1. Ce2AlVO6 [P21/c]: r2SCAN+U average Bader volume of Ce 16.5 Å³, average Bader volume of Al 3.1 Å³, average Bader volume of V 7.5 Å³, average Bader volume of O 11.8 Å³
2. YGaSn2 [I4/mmm]: r2SCAN meta-GGA average Bader volume of Y 16.7 Å³, average Bader volume of Ga 22.6 Å³, average Bader volume of Sn 27.6 Å³
3. vanadyl molybdate [P1]: r2SCAN+U+rVV10 average Bader volume of V 7.2 Å³, average Bader volume of Mo 9.3 Å³, average Bader volume of O 14.2 Å³
4. GaSnO2Cl [P21/m]: r2SCAN+rVV10 average Bader volume of Ga 8.7 Å³, average Bader volume of Sn 27.4 Å³, average Bader volume of O 13.6 Å³, average Bader volume of Cl 35.5 Å³
5. Pt6InSb [P4/mmm]: r2SCAN meta-GGA average Bader volume of Pt 17.2 Å³, average Bader volume of In 12.9 Å³, average Bader volume of Sb 14.8 Å³
6. Ca2Ag2In [Immm]: r2SCAN meta-GGA average Bader volume of Ca 15.7 Å³, average Bader volume of Ag 29.7 Å³, average Bader volume of In 35.4 Å³
7. Ca2Pd3In5 [Cmc21]: r2SCAN meta-GGA average Bader volume of Ca 14.2 Å³, average Bader volume of Pd 24.6 Å³, average Bader volume of In 23.6 Å³
8. Sc39N34 [P-3m1]: r2SCAN meta-GGA average Bader volume of Sc 9.8 Å³, average Bader volume of N 14.3 Å³